Within r2SCAN+rVV10, monoclinic Cs3LaBi2Te6 in C2/m is found to have a nearest neighbours (Bi–Te) of 3.17 Å, a nearest neighbours (La–Te) of 3.24 Å and a nearest neighbours (Cs–Te) of 3.76 Å.
Within r2SCAN+rVV10, SrCaBi6 in P4/mmm is found to have a nearest neighbours (Bi–Bi) of 3.48 Å, a nearest neighbours (Ca–Bi) of 3.48 Å and a nearest neighbours (Sr–Bi) of 3.53 Å.
Within DFT-r2SCAN, orthorhombic Y2Rh3Ge5 in Ibam is found to have a nearest neighbours (Rh–Ge) of 2.37 Å and a nearest neighbours (Y–Ge) of 2.96 Å.
Within DFT-r2SCAN, monoclinic Ca2ScHfO6 in P21/c is found to have a nearest neighbours (Hf–O) of 2.07 Å, a nearest neighbours (Sc–O) of 2.10 Å and a nearest neighbours (Ca–O) of 2.32 Å.